Computed values

Crystal; Space group; Case; Functional; Result
SrGeV2O8; C2/c; electrons; HSE06+SOC; "thermoelectric power at 600 K and a carrier density of 1e+18 cm⁻³ -784 uV/K; thermoelectric power at 600 K and a carrier density of 1e+19 cm⁻³ -586 uV/K; thermoelectric power at 600 K and a carrier density of 1e+20 cm⁻³ -387 uV/K; thermoelectric power at 600 K and a carrier density of 1e+21 cm⁻³ -187 uV/K"
Y2Zn5Ge; Cmcm; -; DFT-r2SCAN; "plasma energy 3.31 eV; Fermi-surface rms average of v_F 4.72 ×10⁵ m/s; ρλ 23.6 ×10⁻¹⁶ Ω m²; ω_p,min 2.03 eV; largest principal plasma frequency 4.65 eV; ρλ product along the best axis 12.5 ×10⁻¹⁶ Ω m²"
Ba2ZnSnS5; Cmc21; 300 K; r2SCAN+rVV10; "3rd-order/2nd-order force ratio in percent for thermal displacements with classical statistics 20; four-phonon share of heat-carrying phonon scattering in per cent 8; percentage contribution of tunneling to thermal conductivity 11"
ZnO0.036Se0.964; F-43m; randomly substituted solid solution; DFT-HSE06; "bandgap calculated with spin–orbit coupling (SOC) 2.05 eV; calculated bandgap bowing coefficient b 7.04 eV; optical bowing coefficient including spin–orbit interaction 7.11 eV"
CsNiI3; P63/mmc; 300 K; r2SCAN+U+rVV10; "κ_ph ∥ a 0.36 W/(m K); phonon thermal conductivity along b 0.36 W/(m K); κ_lat (c axis) 1.1 W/(m K)"
YbTi(PO4)2; C2/m; -; r2SCAN+U; "plasma energy 0.48 eV; Fermi-surface rms average of v_F 0.60 ×10⁵ m/s; ρλ 145 ×10⁻¹⁶ Ω m²; ω_p,min 0.06 eV; largest principal plasma frequency 0.71 eV; ρλ product along the best axis 64.2 ×10⁻¹⁶ Ω m²"
C8H9NSe; P-1; pressurized to 0.5 GPa; rev-vdW-DF2; calculated minimum direct band gap 2.018 eV
ScNbAs; Pnma; -; DFT-r2SCAN; density of states at the Fermi level 0.41 per eV per atom
CdIn4P4Se; R3m; Mg-for-In substitution, lattice site 3a (0 0 0.59), growth environment most favourable for its incorporation; r2SCAN+rVV10 with HSE06 band edges; midgap formation energy 0.52 eV
NaPu2Br6; R3; -; r2SCAN+U; "energy above the convex hull 20 meV per atom; ρ 5.02 g/cm3"
Hf2Cr4Ge3C3; C2/c; -; DFT-r2SCAN; magnitude of m_s(Cr) with SOC 1.68 μ_B
ScZrPtZn; Pmmm; -; DFT-r2SCAN; "Zn 3d orbital occupancy per atom 9.9; normalized first moment of the occupied Zn 3d projected density of states about E_F -7.53 eV"
Pd9Pt2Sb; P4/mmm; -; DFT-r2SCAN; "Pd–Pt nearest-neighbor distance 2.74 Å; nearest-neighbour spacing d(Pd–Pd) 2.77 Å; Pd–Sb nearest-neighbor distance 2.80 Å"
Y5Zr3N8; R-3m; -; DFT-r2SCAN; "ρ 6.39 g/cm3; energy above the convex hull of competing phases 4 meV per atom; cohesive energy of the solid 6.72 eV atom⁻¹; DOS at the Fermi level 0.21 per eV per atom"
Mg3IrGa3; C2/m; -; DFT-r2SCAN; E_form -0.31 eV atom⁻¹
BaFe(BO3)2; P-1; -; DFT-HSE06; "high-frequency dielectric constant ε_∞ 5.31; refractive index n 2.31; n_max − n_min 0.947; electronic zero-frequency reflectivity R(0) 0.156; electronic polarizability volume 17.1 Å³ per formula unit"